Calculated properties

| compound | space group | system | theory | remark | result | experiment |
|---|---|---|---|---|---|---|
| AgCuPtO4 | C2/m | - | r2SCAN | - | vibrational entropy at 50 K 13.3 J/(mol K); vibrational entropy at 100 K 42.0 J/(mol K); vibrational entropy at 200 K 98.7 J/(mol K); vibrational entropy at 298 K 147.7 J/(mol K); vibrational entropy at 600 K 253.4 J/(mol K); vibrational entropy at 1000 K 338.8 J/(mol K) | - |
| TiV6Fe2 | C2/m | - | r2SCAN | - | E_hull 31 meV per atom; cohesive energy 4.73 eV atom⁻¹; density of states at the Fermi level 0.78 per eV per atom; unenhanced Sommerfeld coefficient γ 16.47 mJ/(mol K²); density ρ 6.65 g/cm3 | - |
| rhombohedral Cd₄TeS₃ | R3m | - | r2SCAN+rVV10 | - | heat capacity at constant volume (50 K) 78.4 J/(mol K); heat capacity at constant volume (100 K) 132.0 J/(mol K); heat capacity at constant volume (200 K) 176.0 J/(mol K); heat capacity at constant volume (298 K) 188.0 J/(mol K); heat capacity at constant volume (600 K) 196.8 J/(mol K); heat capacity at constant volume (1000 K) 198.4 J/(mol K) | - |
| ZrTe3 | Cmcm | - | r2SCAN+rVV10 | - | E_hull 5 meV per atom; cohesive energy 4.20 eV atom⁻¹; density of states at the Fermi level 0.27 per eV per atom; unenhanced Sommerfeld coefficient γ 2.56 mJ/(mol K²); density ρ 6.57 g/cm3; formation energy E_f calculated with spin–orbit coupling (SOC) -0.823 eV atom⁻¹ | ZrTe3 (P21/m): density 6970 kg/m³, or 6.97 g/cm³ |
| amorphous 97.4HfO₂-2.6La₂O₃ (mol%) | - | - | r2SCAN+rVV10 | a learned potential made the glass | phonon entropy Sph (T = 300 K) 2.50 k_B per atom; zero-point energy per atom 66.6 meV per atom | - |
| monoclinic Y₄CoInGe₄ | C2/m | - | r2SCAN | - | E_hull 0.0 meV per atom; cohesive energy 4.74 eV atom⁻¹; density of states at the Fermi level 0.29 per eV per atom; unenhanced Sommerfeld coefficient γ 6.9 mJ/(mol K²); density ρ 6.46 g/cm3 | - |
| orthorhombic Sc₆TiRh₅ | Cmmm | - | r2SCAN | - | E_hull 66 meV per atom; cohesive energy 5.51 eV atom⁻¹; density of states at the Fermi level 0.37 per eV per atom; unenhanced Sommerfeld coefficient γ 10.6 mJ/(mol K²); density ρ 6.73 g/cm3 | - |
| trigonal Fe₂Al | P-3m1 | - | r2SCAN | - | E_hull 0.0 meV per atom; cohesive energy 4.53 eV atom⁻¹; density of states at the Fermi level 0.37 per eV per atom; unenhanced Sommerfeld coefficient γ 2.64 mJ/(mol K²); density ρ 6.23 g/cm3 | - |
| tetragonal HfNbO₄ | I-4m2 | at 12 GPa | PBEsol+DMFT | - | Sommerfeld constant 24.780 mJ/(mol K²) | - |
| rhombohedral CaIr(BO₃)₂ | R-3 | - | r2SCAN | - | vibrational entropy at 50 K 8 J/(mol K); vibrational entropy at 100 K 33 J/(mol K); vibrational entropy at 200 K 93 J/(mol K); vibrational entropy at 298 K 148 J/(mol K); vibrational entropy at 600 K 278 J/(mol K); vibrational entropy at 1000 K 392 J/(mol K) | - |
| tetragonal Ni₅Pt₄ | I4/mmm | - | r2SCAN | - | E_hull 57 meV per atom; cohesive energy 5.17 eV atom⁻¹; density of states at the Fermi level 1.02 per eV per atom; unenhanced Sommerfeld coefficient γ 21.69 mJ/(mol K²); density ρ 15.3 g/cm3; formation energy E_f calculated with spin–orbit coupling (SOC) -0.060 eV atom⁻¹ | - |
| tetragonal Mg₂Co₂Si | P4/mbm | - | PBEsol+DMFT | - | Sommerfeld constant 14.115 mJ/(mol K²) | - |